{"compound": "TlBaOBr", "space_group": "Pmmn", "method": "rev-vdW-DF2", "cell volume [Å³]": 227.0, "number of atoms in the cell": 8, "volume per atom [Å³]": 28.38}
{"compound": "Mg4TiSi3O12", "space_group": "P1", "method": "HSE06", "cell volume [Å³]": 210.6, "number of formula units Z": 1}
{"compound": "Ca8Pd3Au3Zn2", "space_group": "Fmm2", "method": "MACE-MPA-0 (machine-learned potential)", "cell volume (64 atoms) [Å³]": 1619, "volume per atom [Å³]": 25.29}
{"compound": "YIrO5", "space_group": "C2/c", "method": "r2SCAN", "cell volume (Z = 4) [Å³]": 388.4}
{"compound": "YRh", "space_group": "P21/m", "method": "N12", "cell volume (Z = 2) [Å³]": 82.22}
{"compound": "Ti3Fe2Ga", "space_group": "P4/mmm", "method": "r2SCAN", "cell volume (Z = 1) [Å³]": 81.74}
{"compound": "211 MAX phase Hf2AlC", "method": "r2SCAN", "cell volume (8 atoms) [Å³]": 132.3, "volume per atom [Å³]": 16.54}
{"compound": "In8AlGaP6Sb4", "space_group": "C2", "method": "HSE06", "cell volume [Å³]": 1120, "number of atoms in the cell": 40}
{"compound": "Ta6GeBi", "space_group": "P4/nmm", "method": "r2SCAN", "cell volume [Å³]": 620.2, "number of atoms in the cell": 32, "volume per atom [Å³]": 19.38}
{"compound": "PbBrI", "space_group": "R-3m", "method": "r2SCAN+D3(BJ)", "cell volume (hexagonal axes) [Å³]": 704.7, "number of atoms in the cell": 18}
{"compound": "Li2Ga2SiS6", "space_group": "Cc", "method": "HSE06", "cell volume [Å³]": 917.3, "number of atoms in the cell": 44}
{"compound": "TaMn2", "space_group": "P63/mmc", "method": "PBEsol", "cell volume (Z = 4) [Å³]": 152.1}
{"compound": "MnRh3C", "space_group": "Pm-3m", "method": "r2SCAN", "cell volume [Å³]": 65.35, "number of formula units Z": 1, "volume per atom [Å³]": 13.07}
{"compound": "SnIrSSe3", "space_group": "Pm", "method": "rVV10", "cell volume (6 atoms) [Å³]": 135.9}
{"compound": "PtI2Br", "space_group": "C2/c", "method": "MACE-MPA-0 (machine-learned potential)", "cell volume (32 atoms) [Å³]": 1129}
{"compound": "HfSF", "space_group": "P213", "method": "r2SCAN", "cell volume (12 atoms) [Å³]": 196.8, "volume per atom [Å³]": 16.40}